[r²SCAN] Pd₃Cd (space group I4/mmm): unit-cell volume (8 atoms) = 127.1 Å³, volume per atom = 15.89 Å³
[GGA-PBE] Li₂AgSn (space group F4̄3m): unit-cell volume = 286.3 Å³, number of formula units Z = 4
[r²SCAN] HfTa₄WN₆ (space group P3): unit-cell volume (Z = 1) = 136.4 Å³
[GGA-PBE] Ni₂PF (space group P3m1): unit-cell volume = 50.22 Å³, number of atoms in the cell = 4
[PBE+D3(BJ)] NbSnS₂Se₂ (space group P3m1): unit-cell volume = 127.9 Å³, number of atoms in the cell = 6
[r²SCAN+rVV10] NbMoO₅Cl (space group P2₁/m): unit-cell volume (16 atoms) = 232.3 Å³
[r²SCAN+rVV10] CsAg₃Hg₂SnAs₄Se₁₂ (space group C2): unit-cell volume = 1296 Å³, number of formula units Z = 2
[PET-OMat-S+D3(BJ) (machine-learned potential)] In3GaAl2N6 (space group C2): unit-cell volume (24 atoms) = 312.7 Å³, volume per atom = 13.03 Å³